DFT results

Task: estimate the DFT (r2SCAN) result for amorphous Fe68Nb16Si16 (at.%) (remark: a learned potential made the glass; some cells are partly ordered; this method failed its lab check).
Answer: vibrational thermal conductivity at 300 K 0.80 W/(m K)